## ScSb₅Se₆Te₃ (Cm, #8), two-dimensional structure, 2-layer
HSE06+D3 results
energy of cleavage: 0.30 J m⁻²

## Mo2STe3 (Pmm2)
r²SCAN+rVV10 results
unit cell dimension a: 3.447 angstrom
b-axis lattice constant: 13.96 angstrom
c: 5.969 angstrom